DFT results

At the MACE-MPA-0 (machine-learned potential) level, tetragonal BaCaPd₄As₄ in I4/mmm, No. 139 shows a volume of the unit cell of 414.9 Å³, a number of formula units Z of 2 and a volume per atom of 20.75 Å³.
According to PET-OMat-S (machine-learned potential), tetragonal NbNi₂Si₂ in I4/mmm, No. 139 has a volume of the unit cell of 129.9 Å³, a number of atoms in the cell of 10 and a volume per atom of 12.99 Å³.
According to r2SCAN+U, tetragonal BiCoO₄ in I4₁md, No. 109 has a unit cell volume of 284.4 Å³ and a number of formula units Z of 4.
At the GGA-PBEsol level, trigonal Cd₂Hg₂Se₃Te in P3m1, No. 156 shows a volume of the conventional unit cell of 239.5 Å³ and a number of formula units Z of 1.
At the GGA-PBE level, tetragonal Ba₃BS₄Cl in I4/mcm, No. 140 shows a volume of the conventional unit cell (Z = 4) of 910.1 Å³ and a volume per atom of 25.28 Å³.
According to r2SCAN+rVV10, tetragonal CrIr₅ in P4/mmm, No. 123 has a unit cell volume (Z = 1) of 81.88 Å³.
At the r²SCAN level, trigonal MgYAlGe₂ in P3m1, No. 156 shows a cell volume of 108.8 Å³ and a number of atoms in the cell of 5.
At the HSE level, monoclinic SrScAu₂Zn₂ in C2/m, No. 12 shows a unit cell volume of 264.0 Å³, a number of formula units Z of 2 and a volume per atom of 22.00 Å³.
At the TM level, cubic HfIr₃ in Pm3̄m, No. 221 shows a conventional cell volume (4 atoms) of 60.43 Å³.
At the MACE-MPA-0 (machine-learned potential) level, Sc4NiPt3Pd4Zn2Cd2 in Fmm2 shows a unit-cell volume (64 atoms) of 1064 Å³.
According to r²SCAN, tetragonal SiWO₅ in I4mm, No. 107 has a unit cell volume of 206.3 Å³ and a number of atoms in the cell of 14.
At the r2SCAN+rVV10 level, hexagonal Na3Bi in P63/mmc shows a conventional cell volume of 242.2 Å³, a number of atoms in the cell of 8 and a volume per atom of 30.27 Å³.
According to r2SCAN+D3(BJ), monoclinic Ga₂Se₅ in C2/m, No. 12 has a volume of the conventional unit cell of 347.8 Å³, a number of atoms in the cell of 14 and a volume per atom of 24.85 Å³.
At the r2SCAN+D3 level, sinoite (Si₂ON₂) shows a unit cell volume of 234.8 Å³ and a number of formula units Z of 4.
At the r²SCAN level, BaPa2O6 in P-31m shows a volume of the unit cell of 167.5 Å³ and a number of formula units Z of 1.
At the PET-MAD-S 1.6 (machine-learned potential) level, Mg4STe3 in P-4m2 shows a unit-cell volume of 244.7 Å³, a number of formula units Z of 1 and a volume per atom of 30.59 Å³.